Computed values

| Compound | Symmetry | Functional | Volume [Å³ per atom] |
|---|---|---|---|
| BiSbIn2O6 | R3 | LDA | 14.1 |
| KAuSn | C2/m | r2SCAN | 30.3 |